Computed values

orthorhombic Ag3P (space group Pmmn, No. 59)
functional: GGA-PBEsol
density of states within about 0.2 eV of the Fermi level: 0.224 states/eV per atom
shear modulus (Hill average): 16.65 GPa
Young's modulus (Hill average): 47.64 GPa
Poisson's ratio (Hill average): 0.430
longitudinal speed of sound in a polycrystal: 3.885 km/s
transverse speed of sound in a polycrystal: 1.357 km/s